Calculated properties

r2SCAN gives orthorhombic UNiSe<sub>3</sub> in Pnma, No. 62 an electronic density of states N(E<sub>F</sub>) with SO coupling of 0.14 per eV per atom.